First-principles data

formula, symmetry, functional, remark, ωp ∥ c [eV], ρ × λ parallel to the c axis [10⁻¹⁶ Ω m²]
NPdZr2, R-3m, r²SCAN, doubtful, 2.905, 22.95